Simulation summary

* MoMn2P12 (space group C2/c, #15), (20-1) facet, outermost layer P, subsurface P, P and P: r2SCAN meta-GGA WF 5.31 eV
* Al3AsP2 (space group Cmc21, #36), Mg replacing Al (Mg_Al): r²SCAN+rVV10, against HSE06's band edges acceptor level above the VBM 0.22 eV, depth of the deepest CTL from the closest band edge 0.22 eV